DFT results

tetragonal Ir3RuFe4 (I4/mmm) was studied in r²SCAN, where its magnetic moment equals 0.00 μB/atom.
Within GGA-PBEsol, rhombohedral Ga4NiFe2Y (R-3m) is found to have a density of states within about 0.2 eV of the Fermi level of 0.731 states/eV per atom, a spin polarisation near the Fermi level of -9.94 %, a shear modulus (Hill average) of 62.12 GPa, a Young's modulus (Hill average) of 159.6 GPa, an elastic constant C11 of 250.7 GPa and an elastic constant C12 of 94.57 GPa.
Within r²SCAN, orthorhombic ordered Hf0.5Zr0.5PtGa2 (Amm2) (under 8 GPa pressure) (remark: without LO-TO splitting) is found to have a highest zone-center phonon of 271 cm-1.
tetragonal FeCeGe3 (I4mm) was studied in r²SCAN, where its permittivity at 633 nm (ε1) equals 8.2 and its permittivity at 633 nm (ε2) equals 21.
tetragonal Al7Ni3Pt2Co2 (P4/mmm) was studied in LDA (remark: doubtful: it includes the strain energy of another functional's geometry), where its formation energy equals -0.76 eV/atom.
Within r2SCAN+rVV10, C3H4CdIN3S (P21/c) is found to have a gap slope with pressure of 19.4 meV/GPa, a computed gap slope with log volume of -0.23 eV, a computed least direct gap slope with log volume of -0.23 eV and a hydrostatic bulk modulus of 11.7 GPa.
Within r²SCAN, tetragonal ZnRh4Y2Ge3 (P-4m2) is found to have a colour CIELAB (L*) of 77, a colour CIELAB (a*) of -3, a colour CIELAB (b*) of 3 and a colour CIELAB (C*) of 4.
Within r²SCAN, orthorhombic In2Au5Ag (Pbam) is found to have a plasma frequency of 7.34 eV, a rms Fermi velocity of 11.4 ×10⁵ m/s, a resistivity times mean free path of 10.7 ×10⁻¹⁶ Ω m², a lowest plasma frequency of 7.28 eV, a highest plasma frequency of 7.43 eV and a resistivity times mean free path along best axis of 10.4 ×10⁻¹⁶ Ω m².
Within MACE-MPA-0 (machine-learned potential), Co2PtNi3 (P3m1) is found to have a volume of 12.1 Å³/atom.
C14H3F4 (P-6) was studied in r²SCAN, where its width of the clear window above the lowest plasmon equals 1.20 eV, its width of the hyperbolic range of photon energy equals 1.44 eV, its chroma C* equals 22, its lightness L* equals 24, its redness a* equals 8 and its yellowness b* equals -20.
monoclinic Sn7Ag4Sr3 (C2/m) was studied in r²SCAN, where its states at Fermi level with spin-orbit coupling equals 0.35 per eV per atom.
MgFeRh4Zn2 (P4/mmm) was studied in r²SCAN, where its computed band gap equals 0.00 eV.
Within GGA-PBEsol, the (11-20) surface of KPtF6 (R-3m) (7.6 Å film) is found to have a density of states within about 0.2 eV of the Fermi level of 1.644 states/eV per atom.
Within HSE, rhombohedral BiAg2IO6 (R-3) is found to have a computed band gap of 2.37 eV.
Within r²SCAN, rhombohedral Pt2Y3 (R-3) is found to have a width of hyperbolic range of 0.00 eV and a mean interband ε2 from 800 to 2500 nm of 42.
α-CsHF2 was studied in r²SCAN, where its vibrational free energy (50 K) equals 81 meV/atom, its vibrational free energy (100 K) equals 75 meV/atom, its vibrational free energy (200 K) equals 53 meV/atom, its vibrational free energy (298 K) equals 24 meV/atom, its vibrational free energy (600 K) equals -101 meV/atom and its vibrational free energy (1000 K) equals -317 meV/atom.
When Mn5(HPO4)2(PO4)2·4H2O (C2/c) is measured, the size of the birefringence is 0.012 (hureaulite, at 589 nm). hureaulite (Mn5(HPO4)2(PO4)2·4H2O) was studied in r2SCAN+U shifted to the HSE06 gap, where its refractive index at long wavelengths equals 1.64, its electronic permittivity equals 2.70, its refractive index at 589 nm equals 1.66, its birefringence at long wavelengths equals 0.004, its birefringence at 589 nm equals 0.004 and its Abbe number equals 68.
Al2Te3 (Imm2) was studied in PET-OMAD-S (machine-learned potential), where its shear modulus (Hill average) equals 20.47 GPa, its Young's modulus (Hill average) equals 48.71 GPa, its Poisson's ratio (Hill average) equals 0.190, its longitudinal speed of sound in a polycrystal equals 3.379 km/s, its transverse speed of sound in a polycrystal equals 2.090 km/s and its elastic Debye temperature equals 218.6 K.
Within r2SCAN with HSE06 band edges, substitutional lithium on the zinc site (LiZn) in tetragonal ZnAgAsO4 (I-4) (remark: further charges may be stable) is found to have a transition level above valence band (0/-1) of 1.33 eV and a transition level below conduction band (0/-1) of 1.47 eV.
La3ZnN (P4/mmm) was studied in SevenNet-0 (machine-learned potential), where its shear modulus (Hill average) equals 16.29 GPa, its Young's modulus (Hill average) equals 44.22 GPa, its elastic constant C11 equals 71.22 GPa, its elastic constant C12 equals 39.12 GPa, its elastic constant C13 equals 45.71 GPa and its elastic constant C33 equals 62.04 GPa.
Within r²SCAN, LaNi3 on a CdZnTe2(001) substrate is found to have an interface energy of -0.94 J/m².
MoSn4S10 (P-3m1) was studied in r2SCAN+rVV10, where its density of states within about 0.4 eV of the Fermi level equals 0.176 states/eV per atom.
Within TM, cubic Ir7Co (Fm-3m) is found to have a formation energy of 0.02 eV/atom.
AgPdTe4 (P2/m) was studied in r2SCAN+rVV10 (remark: metallic, and in good metals electrons carry most of the heat), where its bulk over shear modulus equals 2.52, its longitudinal sound speed equals 3.38 km/s, its transverse sound speed equals 1.72 km/s, its mean sound speed equals 1.93 km/s, its Debye temperature equals 195 K and its minimum lattice thermal conductivity equals 0.44 W/(m K).
Within r²SCAN, Mg3NiAl3Si2 (P-62m) is found to have a field gradient Vzz (Mg) of -0.59 ×10²¹ V/m², a field gradient's asymmetry (Mg) of 0.12, a quadrupole coupling size (Mg) of 2.86 MHz, a highest NQR line (Mg) of 0.854 MHz, a field gradient Vzz (Ni) of 3.88 ×10²¹ V/m² and a field gradient's asymmetry (Ni) of 0.00.
monoclinic Pd3NiZrHf2As4 (Pm) was studied in r²SCAN, where its resistivity times mean free path along worst axis equals 291 ×10⁻¹⁶ Ω m².
Within r2SCAN+rVV10, monoclinic VMg3N2Se2 (P21/c) is found to have a volume of 16.3 Å³/atom.
Within r²SCAN, orthorhombic ReGdB4 (Pbam) (remark: metallic, and in good metals electrons carry most of the heat) is found to have a bulk over shear modulus of 1.15, a longitudinal sound speed of 7.03 km/s, a transverse sound speed of 4.46 km/s, a mean sound speed of 4.90 km/s, a Debye temperature of 667 K and a minimum lattice thermal conductivity of 1.9 W/(m K).
monoclinic ScCo3Ca6O12 (C2) was studied in r2SCAN+U, where its bulk modulus equals 143 GPa.
Interstitial H in Al2GeO4F2 (Pnma) (in the growth that favours it most) was studied in r2SCAN with HSE06 band edges, where its formation energy with Fermi level at valence band top (charge +1) equals -2.18 eV, its formation energy with Fermi level at valence band top (charge 0) equals 3.45 eV and its formation energy with Fermi level at valence band top (charge -1) equals 7.66 eV.
Within r²SCAN, monoclinic CrCuCaS3 (P21/m) is found to have a Curie Weiss temperature of 150 K.
cubic SnRuFeNb (F-43m) was studied in r²SCAN, where its computed band gap equals 0.00 eV.